HSE predicts that Ba2SeF2 (I4/mmm) has a unit cell volume (Z = 2) of 244.3 Å³.